| crystal | space group | case | method | result |
|---|---|---|---|---|
| Mg₂Au₂Al₃ | C2/m | - | r2SCAN meta-GGA | Im ε_inter at ħω = 3 eV 16; Im ε_inter at ħω = 5 eV 3.4 |
| Cs₂PbNiBr₆ | Fm3̄m | - | r²SCAN+U+rVV10 | electron effective mass mn* (density of states) 5.7 m_0; effective density of states for electrons at T = 300 K 3.4e+20 cm⁻³; energy difference from the first conduction band to the next with the same spin 0.00 eV; effective mass (holes) 0.84 m_0; density of states effective mass of holes 1.7 m_0; valence-band effective DOS at 300 K 5.5e+19 cm⁻³ |
| HfS₃ | P2₁/m | P-on-S substitution, 2e site (0.03, 0.25, 0.83) | r²SCAN+rVV10 with HSE06 band edges | acceptor ionization energy (0/−1) 1.25 eV; transition level ε(0/−1) measured down from the CBM 0.72 eV |
| Na₃As | P6₃/mmc | - | r2SCAN meta-GGA | energy offset between the first and second valence bands 0.00 eV |
| CdSnAsP | I2₁2₁2₁ | - | HSE06+SOC | intrinsic a-axis conductivity per unit relaxation time (σa/τ) at T = 600 K 0.0020 ×10¹⁸ per Ω m s; intrinsic a-axis conductivity per unit relaxation time (σa/τ) at T = 900 K 0.044 ×10¹⁸ per Ω m s; intrinsic b-axis conductivity per unit relaxation time (σb/τ) at T = 600 K 0.0019 ×10¹⁸ per Ω m s; intrinsic b-axis conductivity per unit relaxation time (σb/τ) at T = 900 K 0.041 ×10¹⁸ per Ω m s; intrinsic electrical conductivity in the c direction divided by the relaxation time at 600 K 0.0021 ×10¹⁸ per Ω m s; intrinsic electrical conductivity in the c direction divided by the relaxation time at 900 K 0.045 ×10¹⁸ per Ω m s |
| Na2Yb(CO3)2F | C2/c | - | r²SCAN shifted to the HSE06 gap | direct-transition absorption onset at α = 1 × 10⁴ cm⁻¹ 4.15 eV; computed onset energy in excess of the band gap Eg 0.00 eV; direct-transition absorption onset at α = 10 × 10⁴ cm⁻¹ 4.15 eV; absorption coefficient at 589 nm from direct transitions 0.00 per μm; ideal solar conversion efficiency of a 0.5 micron thick PV cell without phonon-assisted absorption 0.0 % |
| SrCa₂O₃ | P3̄m1 | - | HSE06 with spin-orbit coupling where it matters, at 300 K | electron density-of-states effective mass (HSE06) 1.26 m_0 |
| LaCrSb3 | Pbcm | - | r²SCAN+rVV10 | electric field gradient Vzz at La 2.96 ×10²¹ V/m²; (Vxx − Vyy)/Vzz at the La site 0.53; size of the La NMR quadrupolar coupling CQ 14.8 MHz; highest La NQR frequency 3.07 MHz; electric field gradient Vzz at Cr 0.48 ×10²¹ V/m²; (Vxx − Vyy)/Vzz at the Cr site 0.53 |
| Ca₃HfZr₂N₆ | C2/m | - | PET-MAD-S 1.6 (machine-learned potential) | G_VRH 133.3 GPa; VRH-averaged elastic modulus E 316.7 GPa; frequency of the highest optical mode at Γ in the computed cell 622.2 cm-1; E_mix (ref. CaHfN₂ and CaZrN₂, both R3̄m) 0.701 meV/atom; ν_VRH 0.188; vL (polycrystal) 7.630 km s⁻¹ |
| Ca₈Fe₅Al₃O₂₀ | P1 | - | r²SCAN+U | K/G 2.01; longitudinal acoustic velocity 7.84 km s⁻¹; S-wave velocity VS 4.29 km s⁻¹; average sound velocity 4.79 km s⁻¹; Debye temperature 625 K; amorphous limit of the lattice thermal conductivity 1.8 W/(m·K) |
| CrRh4Ir | Cmmm | - | r2SCAN meta-GGA | G 165 GPa; elastic modulus 410 GPa; Poisson's ratio ν 0.24; mass density 13.3 g/cm3; incompressibility K 262 GPa; universal anisotropy index (5G_V/GR + KV/KR − 6) 0.34 |
| Sr₂AgAu₃Sb₄ | P4̄m2 | - | r²SCAN+rVV10 | Im ε_inter at ħω = 3 eV 14; Im ε_inter at ħω = 5 eV 6.2 |